Computed values

NbRh [P21/m] by DFT (PBEsol) -> electron-phonon coupling constant λ 0.589, conduction-electron mean free path at room temperature 4.789 nm
EuIn4, (110) film, about 9 Å thick, with Sn for the outermost In by DFT (r2SCAN) (remark: doubtful) -> electronic DOS in a window of about ±0.2 eV centered on the Fermi energy 0.475 states/eV per atom
Cs2SrPb2Se4 [C2/m] by DFT (r2SCAN) -> lowest optical phonon frequency at Γ (imaginary shown as negative) 26.71 cm-1, mean electronic dielectric constant ε∞ 5.369, directionally averaged long-wavelength refractive index 2.317
AgO4VZn [I-4], mobile holes (h⁺) by r²SCAN + spin-orbit coupling (remark: The holes are so heavy that they may hop rather than move in bands, which the calculation assumes) -> highest power factor normalised by the relaxation time at room temperature 21 ×10¹⁰ W/(m K² s), highest power factor normalised by the relaxation time at 600 K 26 ×10¹⁰ W/(m K² s), highest power factor normalised by the relaxation time at 900 K 27 ×10¹⁰ W/(m K² s)
CuGaP [P63/mmc] by r²SCAN+rVV10 -> computed VBM–CBM gap 0.0 eV
Br2CeCl4U [Pm] by r²SCAN+U -> Br 4p orbital occupancy per atom 5.3, band center ε_4p − E_VBM of occupied Br states -3.18 eV, Cl 3p orbital occupancy per atom 5.4, band center ε_3p − E_VBM of occupied Cl states -4.01 eV
Mg2AuAl3 [P63/mmc] by DFT (r2SCAN) -> electronic DOS at the Fermi energy 0.25 per eV per atom
AgPuS4Ti [Imma] by DFT (r2SCAN) -> intraband plasma frequency 0.56 eV, vF,rms 0.87 ×10⁵ m/s, ρ0 × λ 178 ×10⁻¹⁶ Ω m², plasma frequency along the direction where it is lowest 0.45 eV, maximum plasma energy ħω_p 0.71 eV, resistivity–mean free path product along the best axis 137 ×10⁻¹⁶ Ω m²
Hf4MoSe5Te5 [P3m1] by rev-vdW-DF2 -> mean atomic volume 26 Å³ per atom
Al3CuGe2Tb3 [P-62m] by DFT (r2SCAN) -> electric field gradient (EFG) Vzz at copper nuclei -1.46 ×10²¹ V/m², asymmetry parameter of the electric field gradient at Cu 0.00, magnitude of CQ(Cu) 7.75 MHz, highest NQR transition frequency for Cu 3.87 MHz, electric field gradient (EFG) Vzz at aluminum nuclei 1.01 ×10²¹ V/m², asymmetry parameter of the electric field gradient at Al 0.79
Zn2FeSbO6 [R3] by r²SCAN+U -> magnetic moment 0.0 μ_B/atom
CoF6Pt [R-3], absolute temperature 600 K by r²SCAN+U -> lattice thermal conductivity κL 4.3 W/(m K), isotopically pure κph 4.3 W/(m K), phonon thermal conductivity κph in grains of size 100 nm 3.6 W/(m K), lattice thermal diffusivity 1.4 mm²/s, volumetric heat capacity at constant volume 3.17 MJ/(m³ K), heat-capacity-weighted anharmonic linewidth (% of frequency) 5.6